First-principles data

r2SCAN predicts that SrCa<sub>2</sub>Sn<sub>9</sub> (space group P4/mmm) has a Re(ε) at 633 nm of -32 and an imaginary dielectric function ε<sub>2</sub>(633 nm) of 20.